First-principles data

CaYMgZn (P4mm) / DFT-r2SCAN / Im ε_inter at ħω = 3 eV: 9.6 / Im ε_inter at ħω = 5 eV: 3.8
RbSc2HfTi2N6 (P-3m1) / DFT-r2SCAN / formation energy from the elements: -1.7 eV per atom